{"compound": "orthorhombic ZrMoSi2", "space_group": "Pmm2, No. 25", "method": "PET-OMAD-S (machine-learned potential)", "cell volume (4 atoms) [Å³]": 64.71}
{"compound": "tetragonal ScGe3As5", "space_group": "P4/nmm, No. 129", "method": "r2SCAN+rVV10", "cell volume [Å³]": 362.3, "number of atoms in the cell": 18}
{"compound": "RhNbO4", "space_group": "P2/c", "method": "r2SCAN+D3(BJ)", "volume of the conventional unit cell [Å³]": 131.1, "number of formula units Z": 2, "volume per atom [Å³]": 10.92}
{"compound": "monoclinic In5GaSb2As4", "space_group": "Pm, No. 6", "method": "MACE-MPA-0 (machine-learned potential)", "unit-cell volume [Å³]": 368.7, "number of formula units Z": 1}
{"compound": "monoclinic Na2RuIrO6", "space_group": "P2_1/c, No. 14", "method": "r2SCAN+rVV10", "cell volume (20 atoms) [Å³]": 210.0}
{"compound": "orthorhombic InGaSb2", "space_group": "Pmn2_1, No. 31", "method": "MACE-MPA-0+D3(BJ) (machine-learned potential)", "cell volume [Å³]": 252.1, "number of formula units Z": 2}
{"compound": "rhombohedral Ta4Nb3Co6", "space_group": "R-3m, No. 166", "method": "r2SCAN", "unit cell volume (hexagonal axes) [Å³]": 553.8, "number of formula units Z": 3}
{"compound": "In4Te2SeS", "space_group": "P3m1", "method": "PBE+D3(BJ)", "unit cell volume (8 atoms) [Å³]": 252.5}
{"compound": "monoclinic Sc3GeSe2", "space_group": "C2/m, No. 12", "method": "r2SCAN+rVV10", "unit cell volume (Z = 4) [Å³]": 491.5, "volume per atom [Å³]": 20.48}
{"compound": "cubic Li2IrSi", "space_group": "F-43m, No. 216", "method": "r2SCAN", "volume of the unit cell [Å³]": 193.9, "number of atoms in the cell": 16}
{"compound": "orthorhombic Ca2SnS4", "space_group": "Pnma, No. 62", "method": "r2SCAN+rVV10", "cell volume [Å³]": 738.6, "number of formula units Z": 4}
{"compound": "trigonal La4Si2I3", "space_group": "P-3m1, No. 164", "method": "r2SCAN+rVV10", "unit cell volume (9 atoms) [Å³]": 317.4}